Computed values

Task: estimate the r2SCAN meta-GGA result for CaY2AlN (P4/mmm).
Answer: zz component of the Ca electric-field-gradient tensor in its principal axis system -6.21 ×10²¹ V/m², electric field gradient asymmetry η at the calcium nucleus 0.00, magnitude of the Ca quadrupole coupling constant 6.12 MHz, highest nuclear quadrupole resonance frequency of calcium 1.31 MHz, zz component of the Y electric-field-gradient tensor in its principal axis system -16.3 ×10²¹ V/m² and electric field gradient asymmetry η at the yttrium nucleus 0.10

Q: What does r2SCAN+U give for FeSc2SnO6 (P1)?
A: The zz component of the Fe electric-field-gradient tensor in its principal axis system is 16.9 ×10²¹ V/m², the electric field gradient asymmetry η at the iron nucleus is 0.10, the zz component of the Sn electric-field-gradient tensor in its principal axis system is 3.36 ×10²¹ V/m² and the electric field gradient asymmetry η at the tin nucleus is 0.43.

Q: What does r2SCAN+rVV10 give for Ba2CaSnS4 (P2/m)?
A: The zz component of the Ca electric-field-gradient tensor in its principal axis system is 0.72 ×10²¹ V/m², the electric field gradient asymmetry η at the calcium nucleus is 0.02, the magnitude of the Ca quadrupole coupling constant is 0.713 MHz, the highest nuclear quadrupole resonance frequency of calcium is 0.153 MHz, the zz component of the Sn electric-field-gradient tensor in its principal axis system is 0.30 ×10²¹ V/m² and the electric field gradient asymmetry η at the tin nucleus is 0.59.

Task: estimate the r2SCAN meta-GGA result for ThTl3 (Pm-3m).
Answer: zz component of the Th electric-field-gradient tensor in its principal axis system 0.00 ×10²¹ V/m², zz component of the Tl electric-field-gradient tensor in its principal axis system 35.9 ×10²¹ V/m² and electric field gradient asymmetry η at the thallium nucleus 0.00

Task: estimate the r2SCAN meta-GGA result for CaFeOSe (Pnma).
Answer: zz component of the Ca electric-field-gradient tensor in its principal axis system -3.07 ×10²¹ V/m², electric field gradient asymmetry η at the calcium nucleus 0.42, magnitude of the Ca quadrupole coupling constant 3.03 MHz, highest nuclear quadrupole resonance frequency of calcium 0.638 MHz, zz component of the Fe electric-field-gradient tensor in its principal axis system 5.59 ×10²¹ V/m² and electric field gradient asymmetry η at the iron nucleus 0.06

Q: What does r2SCAN meta-GGA give for Ti2RhIr5 (Amm2)?
A: The zz component of the Rh electric-field-gradient tensor in its principal axis system is 1.78 ×10²¹ V/m².

Task: estimate the r2SCAN+rVV10 result for CsNaAl2Br8 (R-3).
Answer: zz component of the Cs electric-field-gradient tensor in its principal axis system -0.66 ×10²¹ V/m², electric field gradient asymmetry η at the cesium nucleus 0.00, magnitude of the Cs quadrupole coupling constant 0.055 MHz, highest nuclear quadrupole resonance frequency of cesium 0.012 MHz, zz component of the Na electric-field-gradient tensor in its principal axis system -0.068 ×10²¹ V/m² and electric field gradient asymmetry η at the sodium nucleus 0.00

Task: estimate the r2SCAN+rVV10 result for Y6CrBi2 (P-62m).
Answer: zz component of the Cr electric-field-gradient tensor in its principal axis system 2.98 ×10²¹ V/m², electric field gradient asymmetry η at the chromium nucleus 0.00, magnitude of the Cr quadrupole coupling constant 10.8 MHz, highest nuclear quadrupole resonance frequency of chromium 5.41 MHz, zz component of the Bi electric-field-gradient tensor in its principal axis system 0.04 ×10²¹ V/m² and electric field gradient asymmetry η at the bismuth nucleus 0.00

Q: What does r2SCAN meta-GGA give for La2YCo2B2N3 (I4/mmm)?
A: The zz component of the Co electric-field-gradient tensor in its principal axis system is 5.21 ×10²¹ V/m², the electric field gradient asymmetry η at the cobalt nucleus is 0.00, the magnitude of the Co quadrupole coupling constant is 52.9 MHz, the highest nuclear quadrupole resonance frequency of cobalt is 11.3 MHz, the zz component of the B electric-field-gradient tensor in its principal axis system is -0.95 ×10²¹ V/m² and the electric field gradient asymmetry η at the boron nucleus is 0.00.

Task: estimate the r2SCAN meta-GGA result for CaLaPdSn2 (C2/m).
Answer: zz component of the Ca electric-field-gradient tensor in its principal axis system 0.85 ×10²¹ V/m², electric field gradient asymmetry η at the calcium nucleus 0.99, magnitude of the Ca quadrupole coupling constant 0.836 MHz, highest nuclear quadrupole resonance frequency of calcium 0.160 MHz, zz component of the La electric-field-gradient tensor in its principal axis system 5.16 ×10²¹ V/m² and electric field gradient asymmetry η at the lanthanum nucleus 0.14

Q: What does r2SCAN+rVV10 give for CsRe3Se4Br2 (P21/c)?
A: The zz component of the Cs electric-field-gradient tensor in its principal axis system is -4.92 ×10²¹ V/m², the electric field gradient asymmetry η at the cesium nucleus is 0.84, the magnitude of the Cs quadrupole coupling constant is 0.408 MHz and the highest nuclear quadrupole resonance frequency of cesium is 0.081 MHz.

Q: What does r2SCAN meta-GGA give for YPdSn (P-62m)?
A: The zz component of the Y electric-field-gradient tensor in its principal axis system is 2.12 ×10²¹ V/m², the electric field gradient asymmetry η at the yttrium nucleus is 0.93, the zz component of the Pd electric-field-gradient tensor in its principal axis system is 1.85 ×10²¹ V/m², the electric field gradient asymmetry η at the palladium nucleus is 0.46, the magnitude of the Pd quadrupole coupling constant is 29.5 MHz and the highest nuclear quadrupole resonance frequency of palladium is 8.52 MHz.

Q: What does r2SCAN meta-GGA give for BaSrO2 (P4/mmm)?
A: The zz component of the Ba electric-field-gradient tensor in its principal axis system is 0.089 ×10²¹ V/m², the electric field gradient asymmetry η at the barium nucleus is 0.00, the magnitude of the Ba quadrupole coupling constant is 0.508 MHz, the highest nuclear quadrupole resonance frequency of barium is 0.254 MHz, the zz component of the Sr electric-field-gradient tensor in its principal axis system is -0.171 ×10²¹ V/m² and the electric field gradient asymmetry η at the strontium nucleus is 0.00.

Task: estimate the r2SCAN meta-GGA result for MoNi2Pt6 (C2/m).
Answer: zz component of the Mo electric-field-gradient tensor in its principal axis system 2.35 ×10²¹ V/m², magnitude of the Mo quadrupole coupling constant 1.25 MHz, highest nuclear quadrupole resonance frequency of molybdenum 0.370 MHz, zz component of the Ni electric-field-gradient tensor in its principal axis system -2.75 ×10²¹ V/m² and electric field gradient asymmetry η at the nickel nucleus 0.18

Q: What does r2SCAN meta-GGA give for LaNi2Ga2 (Fddd)?
A: The zz component of the La electric-field-gradient tensor in its principal axis system is -4.50 ×10²¹ V/m², the electric field gradient asymmetry η at the lanthanum nucleus is 0.91, the magnitude of the La quadrupole coupling constant is 22.4 MHz, the highest nuclear quadrupole resonance frequency of lanthanum is 4.37 MHz, the zz component of the Ni electric-field-gradient tensor in its principal axis system is 4.16 ×10²¹ V/m² and the electric field gradient asymmetry η at the nickel nucleus is 0.90.

Q: What does r2SCAN meta-GGA give for SrRh (Cmcm)?
A: The zz component of the Sr electric-field-gradient tensor in its principal axis system is 2.91 ×10²¹ V/m², the electric field gradient asymmetry η at the strontium nucleus is 0.32, the magnitude of the Sr quadrupole coupling constant is 21.5 MHz, the highest nuclear quadrupole resonance frequency of strontium is 3.55 MHz, the zz component of the Rh electric-field-gradient tensor in its principal axis system is 7.72 ×10²¹ V/m² and the electric field gradient asymmetry η at the rhodium nucleus is 0.35.

Task: estimate the r2SCAN+rVV10 result for NaTl2SbBr6 (P21/c).
Answer: zz component of the Sb electric-field-gradient tensor in its principal axis system -0.94 ×10²¹ V/m², electric field gradient asymmetry η at the antimony nucleus 0.37, magnitude of the Sb quadrupole coupling constant 12.3 MHz and highest nuclear quadrupole resonance frequency of antimony 3.59 MHz

Task: estimate the r2SCAN meta-GGA result for trimanganese carbide (Pnma).
Answer: zz component of the C electric-field-gradient tensor in its principal axis system -0.98 ×10²¹ V/m² and electric field gradient asymmetry η at the carbon nucleus 0.95

Task: estimate the r2SCAN meta-GGA result for La3NiInS7 (P63).
Answer: zz component of the La electric-field-gradient tensor in its principal axis system -10.8 ×10²¹ V/m², electric field gradient asymmetry η at the lanthanum nucleus 0.74, magnitude of the La quadrupole coupling constant 53.8 MHz, highest nuclear quadrupole resonance frequency of lanthanum 10.9 MHz, zz component of the Ni electric-field-gradient tensor in its principal axis system 1.11 ×10²¹ V/m² and electric field gradient asymmetry η at the nickel nucleus 0.00

Task: estimate the r2SCAN+U result for CsGaVF6 (P312).
Answer: zz component of the Cs electric-field-gradient tensor in its principal axis system -12.5 ×10²¹ V/m², electric field gradient asymmetry η at the cesium nucleus 0.00, magnitude of the Cs quadrupole coupling constant 1.03 MHz, highest nuclear quadrupole resonance frequency of cesium 0.222 MHz, zz component of the Ga electric-field-gradient tensor in its principal axis system 1.00 ×10²¹ V/m² and electric field gradient asymmetry η at the gallium nucleus 0.00

Task: estimate the r2SCAN+rVV10 result for MgSn2Br6 (C2/m).
Answer: zz component of the Mg electric-field-gradient tensor in its principal axis system -0.92 ×10²¹ V/m², electric field gradient asymmetry η at the magnesium nucleus 0.51, magnitude of the Mg quadrupole coupling constant 4.41 MHz, highest nuclear quadrupole resonance frequency of magnesium 1.26 MHz, zz component of the Sn electric-field-gradient tensor in its principal axis system -5.21 ×10²¹ V/m² and electric field gradient asymmetry η at the tin nucleus 0.81

Task: estimate the r2SCAN meta-GGA result for Mg4Hf (I4/mmm).
Answer: zz component of the Hf electric-field-gradient tensor in its principal axis system 14.6 ×10²¹ V/m², electric field gradient asymmetry η at the hafnium nucleus 0.00, magnitude of the Hf quadrupole coupling constant 1191 MHz and highest nuclear quadrupole resonance frequency of hafnium 255 MHz

Q: What does r2SCAN+rVV10 give for Ag2Ge3Te4 (C2/m)?
A: The zz component of the Ag electric-field-gradient tensor in its principal axis system is 2.66 ×10²¹ V/m² and the electric field gradient asymmetry η at the silver nucleus is 0.55.

Task: estimate the r2SCAN meta-GGA result for Ti4AgBi (Cmmm).
Answer: zz component of the Ag electric-field-gradient tensor in its principal axis system -14.6 ×10²¹ V/m², electric field gradient asymmetry η at the silver nucleus 0.07, zz component of the Bi electric-field-gradient tensor in its principal axis system -15.7 ×10²¹ V/m², electric field gradient asymmetry η at the bismuth nucleus 0.02, magnitude of the Bi quadrupole coupling constant 160 MHz and highest nuclear quadrupole resonance frequency of bismuth 26.7 MHz